DFT results

## La2PdCuGe4 (Amm2)
r2SCAN results
remark: metallic, and in good metals electrons carry most of the heat
electronic thermal conductivity by Wiedemann Franz at 300 K: 14 W/(m K)
bulk over shear modulus: 2.08
longitudinal sound speed: 4.52 km/s
transverse sound speed: 2.45 km/s
mean sound speed: 2.73 km/s
Debye temperature: 296 K
minimum lattice thermal conductivity: 0.70 W/(m K)

## La2ScTiS6 (P21/c)
r2SCAN results
bulk over shear modulus: 2.19
longitudinal sound speed: 5.56 km/s
transverse sound speed: 2.96 km/s
mean sound speed: 3.31 km/s
Debye temperature: 351 K
minimum lattice thermal conductivity: 0.81 W/(m K)

## Te3SeO8(001)/Ge(110) junction
r²SCAN+rVV10 results
work of separation: 0.22 J/m²
shortest distance across: 2.01 Å
interface dipole: -1.16 eV

## (001)-oriented IrRh2 surface (I4_1/amd), 22.8 Å film
HSE06 results
calculated band gap: 0.00 eV

## geikielite (magnesium titanate), (0001)-oriented surface
r²SCAN+rVV10 results
surface energy: 1.42 J/m²

## NaPdPb (Fmmm)
r2SCAN results
nearest neighbours (Pd–Pb): 2.83 Å
nearest neighbours (Na–Pd): 3.03 Å

## Cu8AuAl2 (C2/m)
r2SCAN results
field gradient Vzz (Al): -0.40 ×10²¹ V/m²
field gradient's asymmetry (Al): 0.18
quadrupole coupling size (Al): 1.43 MHz
highest NQR line (Al): 0.426 MHz

## VWIn (P3m1), on the lattice of VWAl
MS-PBEl results
density of states within about 0.2 eV of the Fermi level: 0.248 states/eV per atom
mean Fermi velocity: 5.243 10⁵ m/s

## Ca2ZrO4 (Pbam), Co on Zr's site
HSE06 results
remark: further charges may be stable
transition level above valence band (+1/0): 0.69 eV
transition level below conduction band (+1/0): 4.77 eV
transition level above valence band (0/-1): 1.16 eV
transition level below conduction band (0/-1): 4.31 eV
transition level above valence band (-1/-2): 2.69 eV
transition level below conduction band (-1/-2): 2.78 eV

## TiIrPdAl (F-43m)
r2SCAN results
reflectance (450 nm): 39 %
reflectance (550 nm): 43 %
reflectance (633 nm): 38 %
reflectance (650 nm): 39 %

## Sm2TlTe (Cmcm)
HSE06 results
remark: 4f moments left out
net magnetic moment: 0.00 μB per atom

## Nb4Cu3 (I4/mmm)
r2SCAN results
density of states within about 0.2 eV of the Fermi level: 0.828 states/eV per atom

## zirconium germanate (Cmmm)
TASK results
hole mass (harmonic mean over directions): 1.728 m_e

## Cr3WSb8 (P422)
r²SCAN+rVV10 results
density of states within about 0.4 eV of the Fermi level: 0.505 states/eV per atom
spin polarisation near the Fermi level: 24.20 %
largest spin moment on one atom: 3.811 μB

## SrNi3 (P6_3/mmc)
r2SCAN results
volume: 18.1 Å³ per atom

## rubidium carbonate (P2_1/c)
r2SCAN results
rms displacement at 298 K (Rb, a): 0.135 Å
rms displacement at 298 K (Rb, b): 0.143 Å
rms displacement at 298 K (Rb, c): 0.166 Å
rms displacement at 298 K (C, a): 0.111 Å
rms displacement at 298 K (C, b): 0.120 Å
rms displacement at 298 K (C, c): 0.138 Å

## garnet-type Ca3In2Si3O12, Al-for-Si substitution
r²SCAN with HSE06 band edges results
remark: further charges may be stable
zero phonon line (electron capture at charge 0): 4.04 eV
relaxation energy (electron capture at charge 0): 1.44 eV
mean phonon energy (electron capture at charge 0): 57 meV
lower bound on the Huang Rhys factor (electron capture at charge 0): 25.0
classical barrier to nonradiative capture (electron capture at charge 0): 1.18 eV
emission peak if radiative (electron capture at charge 0): 2.61 eV

## Co2Al2Si (P-3m1)
r2SCAN results
states at the Fermi level per eV per atom of its element (Co 3d): 1.02
states at the Fermi level per eV per atom of its element (Al 3p): 0.23
states at the Fermi level per eV per atom of its element (Si 3p): 0.19

## CuNiIrS4 (Imma), Co-for-Ni substitution, 1 in 4
r2SCAN results
substitution energy: -0.19 eV

## EuPdP (P63/mmc), neutral Pd vacancy, Pd-rich
r2SCAN results
unrelaxed formation energy: 1.45 eV
change of net moment: 0.2 μB

## CaGa2SiN4 (I-42m)
HSE06 results
calculated least direct gap: 3.47 eV
calculated band gap with spin-orbit coupling: 3.11 eV

## scandium(III) telluride (Fddd), I-for-Te substitution, site 32h at 0.12 0.37 0.54
HSE06 results
transition level above valence band (+1/0): 0.61 eV
transition level below conduction band (+1/0): 0.00 eV

## Al2AsP (P-4m2)
r2SCAN results
bulk modulus: 83 GPa

## NbCu (P6_3/mmc)
r²SCAN+SOC results
volume: 16.3 Å³ per atom